Calculated properties

HSE06 hybrid DFT gives trigonal Sn2CGe [P3m1] a volume of the unit cell of 261.6 Å³ and a number of formula units Z of 3.
r2SCAN meta-GGA predicts that tetragonal Ca-Mg-In-Zn compound Ca2MgIn3Zn8 [P-4m2] has a volume of the unit cell (Z = 1) of 278.3 Å³.
GGA-PBEsol predicts that tetragonal lithium indium sulfide (LiInS2) [P-4m2] has a volume of the unit cell of 89.01 Å³ and a number of formula units Z of 1.
r2SCAN meta-GGA predicts that monoclinic Sc5SbSe5 [C2/m] has a volume of the unit cell (Z = 2) of 505.5 Å³.
HSE06 hybrid DFT gives monoclinic MgAs3P [Pc] a volume of the unit cell (10 atoms) of 223.7 Å³.
GGA-PBEsol gives Sc2SeI4 [I4/mmm] a volume of the unit cell of 398.8 Å³ and a number of formula units Z of 2.
r2SCAN meta-GGA predicts that monoclinic Ti(SO4)(OH)2 [P2_1/c] has a volume of the unit cell (40 atoms) of 450.8 Å³ and a volume per atom of 11.27 Å³.
r2SCAN meta-GGA gives cubic vanadium nickel silicide (V6NiSi) [Pm-3] a volume of the unit cell (8 atoms) of 101.2 Å³.
MACE-MPA-0 (machine-learned potential) gives Ba2SbTaO6 [P4/mmm] a volume of the unit cell (Z = 1) of 156.3 Å³.
r2SCAN meta-GGA predicts that tetragonal RbHS [P4/nmm] has a volume of the unit cell (Z = 2) of 142.3 Å³.
r2SCAN meta-GGA predicts that Li2MgTiO3 [R3m] has a volume of the unit cell (hexagonal axes, 21 atoms) of 186.1 Å³.
r2SCAN meta-GGA predicts that monoclinic TaSiN3 [C2/c] has a volume of the unit cell of 429.6 Å³ and a number of atoms in the cell of 40.
PET-OMat-S (machine-learned potential) predicts that Pb3SeTe2 [Immm] has a volume of the unit cell (Z = 2) of 403.1 Å³ and a volume per atom of 33.60 Å³.
r²SCAN+rVV10 gives trigonal CaAlSiH [P3m1] a volume of the unit cell of 69.08 Å³ and a number of formula units Z of 1.
MACE-MPA-0 (machine-learned potential) predicts that orthorhombic ordered Mg0.25Hg0.25Zn0.5Te [Fmm2] has a volume of the unit cell of 1048 Å³ and a number of atoms in the cell of 32.
r2SCAN meta-GGA predicts that cubic MgTi2O4 has a volume of the unit cell of 604.3 Å³, a number of formula units Z of 8 and a volume per atom of 10.79 Å³.
GGA-PBE gives tetragonal ordered Ge0.8Sn0.2S0.6Te0.4 [I4mm] a volume of the unit cell of 514.6 Å³ and a number of atoms in the cell of 20.
PET-OMat-S (machine-learned potential) predicts that orthorhombic CaMn2NP [Cmcm] has a volume of the unit cell of 257.4 Å³ and a number of atoms in the cell of 20.
r2SCAN meta-GGA gives Y2BiAs [Fd-3m] a volume of the unit cell (Z = 16) of 1789 Å³.
r2SCAN meta-GGA gives monoclinic Ba-Pt-Ag compound Ba8Pt2Ag3 [C2/m] a volume of the unit cell (Z = 2) of 1174 Å³.
r²SCAN+rVV10 predicts that BaPb2Br6 [P-31m] has a volume of the unit cell (9 atoms) of 349.1 Å³.
DFT-LDA predicts that monoclinic Ni-Sn compound Ni3Sn4 [C2/m] has a volume of the unit cell (Z = 2) of 237.4 Å³.
r²SCAN+U predicts that rhombohedral Rb2CoTe3O12 [R-3m] has a volume of the unit cell (hexagonal axes, Z = 3) of 746.3 Å³.
r²SCAN+U predicts that Li2CrVO4 [C2/m] has a volume of the unit cell of 141.4 Å³ and a number of formula units Z of 2.